Simulation summary

[PBEsol] MgHgCd2S4 (space group #25): isotropic shear modulus μ (Hill approximation) = 17.20 GPa, Young's modulus E in the Hill approximation = 47.08 GPa, Poisson's ratio (Voigt–Reuss–Hill average) = 0.369, polycrystalline longitudinal elastic wave velocity vl = 4.093 km/s, polycrystalline shear wave velocity = 1.866 km/s
[r²SCAN] CaAg5In2 (space group Immm): absolute value of the nuclear quadrupole coupling constant of indium = 187 MHz, frequency of the uppermost In NQR line = 28.5 MHz
[r2SCAN+U] Ir2NiO6 (space group #150): enthalpy of formation = -1.0 eV/atom
[r²SCAN] Ni4Mg8Ca (space group #139): unscreened Drude plasma frequency ħω_p = 4.59 eV, unscreened plasma energy (minimum over polarisation directions) = 3.74 eV, lowest plasmon frequency = 11.91 eV, −Re(ε)/Im(ε) at a wavelength of 633 nm = 0.20, absorptance averaged over the solar spectrum in the opaque limit = 32 %, VLT (10 nm film) = 21 %
[HSE06 with spin–orbit coupling] PbK4O4 (space group #2), mobile electrons: thermoelectric power at room temperature and a carrier density of 1e+18 cm⁻³ = -416 μV/K, thermoelectric power at room temperature and a carrier density of 1e+19 cm⁻³ = -224 μV/K, thermoelectric power at room temperature and a carrier density of 1e+20 cm⁻³ = -75 μV/K
[r2SCAN+rVV10] Sc3AsS2 (space group #12): density of states within about 0.4 eV of the Fermi energy = 0.430 states/eV per atom
[r²SCAN] Cu2GaAlSe2S2 (space group C2): shear modulus = 34.9 GPa, Young's modulus (Y) = 91.2 GPa, ν = 0.31, mass per unit volume = 4.62 g cm⁻³, bulk modulus B = 78.4 GPa, elastic anisotropy index Aᵁ = 0.80
[r²SCAN] Zn4Pt2La (space group #136), neutral Ar at an interstitial site (Ar_i), 28-atom cell, from the pure elements: formation energy = 5.4 eV
[r²SCAN] Au on GaSb(110): γ_int = 0.44 J m⁻²
[r2SCAN+rVV10] BiSnZnSb (space group #160): 3d orbital population per Zn atom (occupied states) = 10, occupied Zn 3d band center relative to the Fermi level = -7.40 eV, 5s orbital population per Sn atom (occupied states) = 1.5, occupied Sn 5s band center relative to the Fermi level = -7.94 eV, 5p orbital population per Sn atom (occupied states) = 2.4, 6s orbital population per Bi atom (occupied states) = 1.8
[HSE06 with spin–orbit coupling] SnSrBa (space group #62), mobile electrons: maximum power factor per unit relaxation time (PF/τ) at room temperature = 6.2 ×10¹⁰ W/(m K² s), maximum power factor per unit relaxation time (PF/τ) at 600 K = 18 ×10¹⁰ W/(m K² s), maximum power factor per unit relaxation time (PF/τ) at 900 K = 31 ×10¹⁰ W/(m K² s)
[HSE06] In3SCl7 (space group #156): computed Eg (1L) = 4.49 eV
[r2SCAN+U] SnMnTeO6 (space group #150): compression modulus = 152 GPa
[r²SCAN] BaCa2Mg2 (space group P4/mbm): resistivity–mean free path product along the worst axis = 23.6 ×10⁻¹⁶ Ω m²
[r2SCAN with HSE06 band edges] Ca4Nb2O9 (space group P21/c), Ti on Nb's site, site 4e at 0.33 0.51 0.16: emission bandwidth at room temperature for electron capture by a center of charge 0 = 0.78 eV
[HSE06] Cd2Na3AsO6 (space group #12), As vacancy (V_As): (-2/-4) CTL above the VBM = 2.46 eV, (-2/-4) CTL below the CBM = 0.51 eV, (-4/-5) CTL above the VBM = 2.96 eV, (-4/-5) CTL below the CBM = 0.00 eV
[HSE06] GeSi3C3Sn (space group C2), P substituting for C (site 4 of 4), 1 in 12: computed largest energy gap near the Fermi level = 0.822 eV, computed E_LUMO − E_HOMO = 0.000 eV
[r²SCAN] Ag2Pd (space group #12): 400–700 nm absorption cross section per volume of a sphere in water in the small-particle limit = 24 μm²/μm³, 700–1350 nm absorption cross section per volume of a sphere in water in the small-particle limit = 5.8 μm²/μm³
[r²SCAN] In2CdS4 (space group #74): enthalpy of formation = -0.8 eV/atom
[r²SCAN] LaAu (space group Pnma): spectral width of the hyperbolic regime = 0.00 eV, average interband dielectric loss factor ε″ over the 800–2500 nm band = 43
[r²SCAN] In4Pt2Mg (space group #166): interband contribution to ε2 at 0.5 eV = 96, interband contribution to ε2 at 0.75 eV = 63, interband contribution to ε2 at 1 eV = 38, interband contribution to ε2 at 1.25 eV = 28, interband contribution to ε2 at 1.5 eV = 19, interband contribution to ε2 at 2 eV = 10
[r²SCAN] Ru4FeTi3 (space group #123): titanium 3d density of states at the Fermi energy per eV per titanium atom = 0.26, iron 3d density of states at the Fermi energy per eV per iron atom = 0.20, ruthenium 4d density of states at the Fermi energy per eV per ruthenium atom = 0.21
[r2SCAN+U] VPO4·H2O (space group #15): distance to the convex hull = 0.0 meV atom⁻¹, mass per unit volume = 3.11 g cm⁻³
[r2SCAN+rVV10] KPSe2S (space group #71): conduction-band effective mass = 0.72 m0